First-principles data

With r2SCAN shifted to the HSE06 gap + spin-orbit coupling, we obtain for K2Pa2O5F2 (space group I4/mmm) a direct absorption edge (α = 1 μm⁻¹) of 4.85 eV, a calculated excess of the optical onset over the energy gap of 0.75 eV, a direct absorption edge (α = 10 μm⁻¹) of 5.58 eV, a linear absorption coefficient (direct transitions, 589 nm) of 0.00 per μm and an ideal solar cell efficiency for a 0.5 μm thick absorber with direct absorption only of 0.0 %. With r2SCAN shifted to the HSE06 gap, we obtain for SrLa4Al4TiO15 (space group Cmmm) a direct absorption edge (α = 1 μm⁻¹) of 4.61 eV, a calculated excess of the optical onset over the energy gap of 0.37 eV, a direct absorption edge (α = 10 μm⁻¹) of 5.24 eV, a linear absorption coefficient (direct transitions, 589 nm) of 0.00 per μm and an ideal solar cell efficiency for a 0.5 μm thick absorber with direct absorption only of 0.0 %. Calculations on Rb2PaUO6 (space group P4/mmm) with r2SCAN shifted to the HSE06 gap yield a direct absorption edge (α = 1 μm⁻¹) of 5.68 eV, a calculated excess of the optical onset over the energy gap of 1.87 eV, a direct absorption edge (α = 10 μm⁻¹) of 5.86 eV, a linear absorption coefficient (direct transitions, 589 nm) of 0.00 per μm and an ideal solar cell efficiency for a 0.5 μm thick absorber with direct absorption only of 0.0 %. Calculations on Rb3CmV2O8 (space group P-3m1) with r2SCAN shifted to the HSE06 gap yield a direct absorption edge (α = 1 μm⁻¹) of 4.82 eV, a calculated excess of the optical onset over the energy gap of 0.22 eV, a direct absorption edge (α = 10 μm⁻¹) of 4.99 eV, a linear absorption coefficient (direct transitions, 589 nm) of 0.00 per μm and an ideal solar cell efficiency for a 0.5 μm thick absorber with direct absorption only of 0.0 %. With r2SCAN shifted to the HSE06 gap, we obtain for TlAg2ScF6 (space group R-3) a direct absorption edge (α = 1 μm⁻¹) of 5.26 eV, a calculated excess of the optical onset over the energy gap of 0.08 eV, a direct absorption edge (α = 10 μm⁻¹) of 5.63 eV, a linear absorption coefficient (direct transitions, 589 nm) of 0.00 per μm and an ideal solar cell efficiency for a 0.5 μm thick absorber with direct absorption only of 0.0 %. With r2SCAN shifted to the HSE06 gap, we obtain for alpha-barium dichromate a direct absorption edge (α = 1 μm⁻¹) of 4.12 eV, a calculated excess of the optical onset over the energy gap of 0.05 eV, a direct absorption edge (α = 10 μm⁻¹) of 4.22 eV, a linear absorption coefficient (direct transitions, 589 nm) of 0.00 per μm and an ideal solar cell efficiency for a 0.5 μm thick absorber with direct absorption only of 0.0 %. With r2SCAN shifted to the HSE06 gap + spin-orbit coupling, we obtain for KBiIF3 (space group C2/m) a direct absorption edge (α = 1 μm⁻¹) of 3.10 eV, a calculated excess of the optical onset over the energy gap of 0.12 eV, a direct absorption edge (α = 10 μm⁻¹) of 3.35 eV, a linear absorption coefficient (direct transitions, 589 nm) of 0.00 per μm and an ideal solar cell efficiency for a 0.5 μm thick absorber with direct absorption only of 3.2 %. Calculations on C13H8AuN3S2 (space group C2) with r2SCAN+rVV10 shifted to the HSE06 gap yield a direct absorption edge (α = 1 μm⁻¹) of 3.14 eV, a calculated excess of the optical onset over the energy gap of 0.05 eV, a direct absorption edge (α = 10 μm⁻¹) of 3.59 eV, a linear absorption coefficient (direct transitions, 589 nm) of 0.00 per μm and an ideal solar cell efficiency for a 0.5 μm thick absorber with direct absorption only of 2.9 %.